At the DD-RSH-CAM with spin-orbit coupling level, Y2Si3O3N4 (P-421m) shows a theoretical bandgap difference (lowest direct − fundamental, DD-RSH-CAM) of 0.74 eV. According to DD-RSH-CAM with spin-orbit coupling, Be2GaF7 (R-3) has a theoretical bandgap difference (lowest direct − fundamental, DD-RSH-CAM) of 0.18 eV. At the DD-RSH-CAM with spin-orbit coupling level, BaCl2 (P63/mmc) shows a theoretical bandgap difference (lowest direct − fundamental, DD-RSH-CAM) of 0.08 eV. According to DD-RSH-CAM with spin-orbit coupling, Bi3InS6 (R3m) has a theoretical bandgap difference (lowest direct − fundamental, DD-RSH-CAM) of 0.00 eV. At the DD-RSH-CAM with spin-orbit coupling level, KCuZrSe3 (Cmcm) shows a theoretical bandgap difference (lowest direct − fundamental, DD-RSH-CAM) of 0.02 eV. At the DD-RSH-CAM with spin-orbit coupling level, NaAsS2 (Cc) shows a theoretical bandgap difference (lowest direct − fundamental, DD-RSH-CAM) of 0.00 eV.